First-principles data

We ran PBEsol+DMFT on TaVIr2 (I-4m2) and found that its Sommerfeld coefficient γ is 11.116 mJ/(mol K²).

When intermetallic Y2RhPt (Amm2) is calculated with r²SCAN, the distance to the convex hull is 26 meV atom⁻¹, the E_coh is 5.93 eV atom⁻¹, the D(EF) is 0.52 per eV per atom, the band-structure Sommerfeld coefficient γ_band is 4.84 mJ/(mol K²), the theoretical density is 9.14 g/cm³ and the heat of formation with spin-orbit effects included is -1.067 eV atom⁻¹.

When intermetallic Sr3MgRh3 (Cmcm) is calculated with r²SCAN, the distance to the convex hull is 0.0 meV atom⁻¹, the E_coh is 3.65 eV atom⁻¹, the D(EF) is 0.39 per eV per atom, the band-structure Sommerfeld coefficient γ_band is 6.37 mJ/(mol K²) and the theoretical density is 5.73 g/cm³.

When K2PtAs2 (potassium platinum arsenide) (Cmcm) (element: Pt) is calculated with r2SCAN, harmonic, at constant volume, the harmonic heat capacity at 298 K by r2SCAN is 120.5 J/(mol K).

When intermetallic Ba12Pt5Au (C2/m) is calculated with r2SCAN+rVV10, the distance to the convex hull is 2 meV atom⁻¹, the E_coh is 4.04 eV atom⁻¹, the D(EF) is 0.54 per eV per atom, the band-structure Sommerfeld coefficient γ_band is 22.9 mJ/(mol K²), the theoretical density is 5.77 g/cm³ and the heat of formation with spin-orbit effects included is -0.603 eV atom⁻¹.

When intermetallic TaRu (Cmmm) is calculated with r²SCAN, the distance to the convex hull is 52 meV atom⁻¹, the E_coh is 7.50 eV atom⁻¹, the D(EF) is 0.81 per eV per atom, the band-structure Sommerfeld coefficient γ_band is 3.82 mJ/(mol K²), the theoretical density is 14.89 g/cm³ and the heat of formation with spin-orbit effects included is -0.387 eV atom⁻¹. In the lab, TaRu (L1_0, P4/mmm) shows a density of 14.83 g/cm³.

We ran r²SCAN on Ba2RhOF6 (Cc) and found that its vibrational entropy S_vib at T = 50 K is 27 J/(mol K), its vibrational entropy S_vib at T = 100 K is 86 J/(mol K), its vibrational entropy S_vib at T = 200 K is 194 J/(mol K), its vibrational entropy S_vib at T = 298 K is 274 J/(mol K), its vibrational entropy S_vib at T = 600 K is 434 J/(mol K) and its vibrational entropy S_vib at T = 1000 K is 558 J/(mol K).

When intermetallic CoNi5 (P4/mmm) is calculated with r²SCAN, the distance to the convex hull is 7 meV atom⁻¹, the E_coh is 4.67 eV atom⁻¹, the D(EF) is 1.05 per eV per atom, the band-structure Sommerfeld coefficient γ_band is 14.82 mJ/(mol K²) and the theoretical density is 9.26 g/cm³.

We ran PBEsol+DMFT on a (0001) surface slab of intermetallic Ru2Co5 (approx. thickness: 14 Å, orientation: {111} (parent cubic basis), substitution: Cu for outermost Ru) and found that its Sommerfeld coefficient γ is 84.35 mJ/(mol K²).

We ran r²SCAN on intermetallic SrAu3In3 (Pmmn) and found that its distance to the convex hull is 0.0 meV atom⁻¹, its E_coh is 3.31 eV atom⁻¹, its D(EF) is 0.34 per eV per atom, its band-structure Sommerfeld coefficient γ_band is 5.53 mJ/(mol K²), its theoretical density is 10.34 g/cm³ and its heat of formation with spin-orbit effects included is -0.573 eV atom⁻¹.

When KLaSi(CN2)4 (P21212) is calculated with r²SCAN, the heat capacity Cv at 50 K is 60 J/(mol K), the heat capacity Cv at 100 K is 126 J/(mol K), the heat capacity Cv at 200 K is 196 J/(mol K), the heat capacity Cv at 298 K is 240 J/(mol K), the heat capacity Cv at 600 K is 304 J/(mol K) and the heat capacity Cv at 1000 K is 339 J/(mol K).

We ran r²SCAN on BaPt2Ge (barium platinum germanide) (Pnma) and found that its distance to the convex hull is 10 meV atom⁻¹, its E_coh is 5.17 eV atom⁻¹, its D(EF) is 0.43 per eV per atom, its band-structure Sommerfeld coefficient γ_band is 4.08 mJ/(mol K²), its theoretical density is 10.86 g/cm³ and its heat of formation with spin-orbit effects included is -0.807 eV atom⁻¹.

When Zn2InCr3S8 (zinc indium chromium sulfide) (R-3m) is calculated with r²SCAN, the heat capacity Cv at 50 K is 56 J/(mol K), the heat capacity Cv at 100 K is 157 J/(mol K), the heat capacity Cv at 200 K is 272 J/(mol K), the heat capacity Cv at 298 K is 311 J/(mol K), the heat capacity Cv at 600 K is 339 J/(mol K) and the heat capacity Cv at 1000 K is 346 J/(mol K).

When intermetallic W3Cr (Pm-3n) is calculated with PET-OMAD-S (machine-learned potential), the frequency of the lowest Γ-point optical mode (negative values denote imaginary frequencies) is 113.1 1/cm, the average linear thermal expansion coefficient at 300 K is 4.549 10⁻⁶/K, the Grüneisen constant γ at 300 K is 1.519, the isobaric heat capacity Cp at T = 300 K is 94.08 J/(mol K) and the entropy at 298.15 K is 126.60 J/(mol K).

When NiPt3Te4 (nickel platinum telluride) (Fmmm) (biaxially strained by +1% in the (001) plane) is calculated with PBEsol+DMFT, the Sommerfeld coefficient γ is 4.288 mJ/(mol K²).

We ran PBEsol+DMFT on AlB2-type NbB2 (P6/mmm) (biaxially strained by +1.6% in the (10-10) plane) and found that its Sommerfeld coefficient γ is 2.784 mJ/(mol K²). In experiments on unstrained NbB2 (P6/mmm), the Sommerfeld coefficient is 2.361 mJ/(mol K²).

When Gd2Sc2Tl2O (gadolinium scandium thallium oxide) (I4/mmm) is calculated with r²SCAN, the distance to the convex hull is 0.0 meV atom⁻¹, the E_coh is 4.58 eV atom⁻¹, the D(EF) is 0.22 per eV per atom, the band-structure Sommerfeld coefficient γ_band is 3.64 mJ/(mol K²), the theoretical density is 8.67 g/cm³ and the heat of formation with spin-orbit effects included is -1.327 eV atom⁻¹.

When La2RhS (lanthanum rhodium sulfide) (Cmcm) is calculated with r2SCAN+rVV10, the distance to the convex hull is 64 meV atom⁻¹, the E_coh is 5.90 eV atom⁻¹, the D(EF) is 0.59 per eV per atom, the band-structure Sommerfeld coefficient γ_band is 5.56 mJ/(mol K²) and the theoretical density is 6.95 g/cm³.

We ran r²SCAN on intermetallic Ni6PtCu2 (C2/m) and found that its distance to the convex hull is 60 meV atom⁻¹, its E_coh is 4.60 eV atom⁻¹, its D(EF) is 0.99 per eV per atom, its band-structure Sommerfeld coefficient γ_band is 20.97 mJ/(mol K²), its theoretical density is 10.99 g/cm³ and its heat of formation with spin-orbit effects included is 0.001 eV atom⁻¹.

When intermetallic Rh5Al6 (Immm) is calculated with r²SCAN, the distance to the convex hull is 24 meV atom⁻¹, the E_coh is 5.50 eV atom⁻¹, the D(EF) is 0.29 per eV per atom, the band-structure Sommerfeld coefficient γ_band is 7.6 mJ/(mol K²) and the theoretical density is 7.25 g/cm³.

We ran r2SCAN+rVV10 on YSbSe3 (P2_1/m) and found that its vibrational entropy S_vib at T = 50 K is 28.5 J/(mol K), its vibrational entropy S_vib at T = 100 K is 79.5 J/(mol K), its vibrational entropy S_vib at T = 200 K is 153.0 J/(mol K), its vibrational entropy S_vib at T = 298 K is 200.0 J/(mol K), its vibrational entropy S_vib at T = 600 K is 285.5 J/(mol K) and its vibrational entropy S_vib at T = 1000 K is 349.0 J/(mol K).

When intermetallic YMg8Cu4 (I4/mmm) is calculated with r²SCAN, the distance to the convex hull is 40 meV atom⁻¹, the E_coh is 2.65 eV atom⁻¹, the D(EF) is 0.49 per eV per atom, the band-structure Sommerfeld coefficient γ_band is 15.1 mJ/(mol K²) and the theoretical density is 3.73 g/cm³.

We ran PBEsol+DMFT on intermetallic WRh2Al (P4/mmm) (biaxially strained by +2% in the (100) plane) (remark: doubtful: differences from other cells or methods may come from unequal k-meshes, smearings or other settings) and found that its Sommerfeld coefficient γ is 3.156 mJ/(mol K²).

When Ni3Sb2Te2 (Cm) is calculated with r²SCAN, the distance to the convex hull is 60 meV atom⁻¹, the E_coh is 3.58 eV atom⁻¹, the D(EF) is 0.47 per eV per atom, the band-structure Sommerfeld coefficient γ_band is 7.84 mJ/(mol K²), the theoretical density is 8.08 g/cm³ and the heat of formation with spin-orbit effects included is -0.202 eV atom⁻¹.

When Sc4MgC2Sb (P-6m2) is calculated with r²SCAN, the distance to the convex hull is 63 meV atom⁻¹, the E_coh is 5.10 eV atom⁻¹, the D(EF) is 0.32 per eV per atom, the band-structure Sommerfeld coefficient γ_band is 6.08 mJ/(mol K²), the theoretical density is 3.87 g/cm³ and the heat of formation with spin-orbit effects included is -0.652 eV atom⁻¹.

We ran r2SCAN+rVV10 on PbSe2 (Pa-3) and found that its vibrational entropy S_vib at T = 50 K is 39.0 J/(mol K), its vibrational entropy S_vib at T = 100 K is 76.2 J/(mol K), its vibrational entropy S_vib at T = 200 K is 122.7 J/(mol K), its vibrational entropy S_vib at T = 298 K is 151.5 J/(mol K), its vibrational entropy S_vib at T = 600 K is 203.1 J/(mol K) and its vibrational entropy S_vib at T = 1000 K is 241.2 J/(mol K).

We ran r²SCAN on intermetallic Ba2NiSn3 (Fmmm) and found that its distance to the convex hull is 65 meV atom⁻¹, its E_coh is 3.67 eV atom⁻¹, its D(EF) is 0.63 per eV per atom, its band-structure Sommerfeld coefficient γ_band is 8.94 mJ/(mol K²), its theoretical density is 5.88 g/cm³ and its heat of formation with spin-orbit effects included is -0.584 eV atom⁻¹.

We ran r²SCAN on Ca2Ag7Zn (P-4m2) and found that its distance to the convex hull is 93 meV atom⁻¹, its E_coh is 2.69 eV atom⁻¹, its D(EF) is 0.39 per eV per atom, its band-structure Sommerfeld coefficient γ_band is 9.2 mJ/(mol K²) and its theoretical density is 7.03 g/cm³.

We ran r²SCAN on intermetallic MgZrPd2Ga2 (P-3m1) and found that its distance to the convex hull is 64 meV atom⁻¹, its E_coh is 4.21 eV atom⁻¹, its D(EF) is 0.53 per eV per atom, its band-structure Sommerfeld coefficient γ_band is 7.44 mJ/(mol K²) and its theoretical density is 7.68 g/cm³.

When melt-quenched amorphous Zn27.3Al18.2O54.5 is calculated with r2SCAN+rVV10 (remark: a learned potential made the glass), the vibrational entropy (300 K) is 2.31 k_B per atom and the phonon zero-point energy is 72.7 meV atom⁻¹.

When melt-quenched amorphous GeSbTeS (atomic ratio Ge:Sb:Te:S = 24:36:26:14) is calculated with r2SCAN+rVV10 (remark: a learned potential made the glass), the vibrational entropy (300 K) is 5.27 k_B per atom and the phonon zero-point energy is 23.5 meV atom⁻¹.

We ran r2SCAN+rVV10 on intermetallic InBi (Cmce) and found that its distance to the convex hull is 83 meV atom⁻¹, its E_coh is 2.55 eV atom⁻¹, its D(EF) is 0.54 per eV per atom, its band-structure Sommerfeld coefficient γ_band is 2.56 mJ/(mol K²), its theoretical density is 9.29 g/cm³ and its heat of formation with spin-orbit effects included is 0.038 eV atom⁻¹.